Simulation summary

compound & space group & method & lattice mismatch strain on 4H-SiC(0001) (best symmetry-preserving match) [%] & minimum matching area on 4H-SiC(0001) within 2% lattice mismatch [Å²] & in-plane strain for the best simple match to a 4H-SiC(0001) substrate without symmetry breaking [%] & misfit strain for the best simple match to 4H-SiC(0001) [%] \\
\hline
Ba1 O9 Si4 & P-6c2, #188 & r2SCAN meta-GGA & 5.5 & 107 & 5.5 & 5.5 \\